BEEF-vdW gives orthorhombic Cu4Pd8ScY3 (Immm) (remark: doubtful: it includes the strain energy of another functional's geometry) an energy of mixing from ScPd2Cu and YPd2Cu in the I4/mmm structure of 3.786 meV/atom.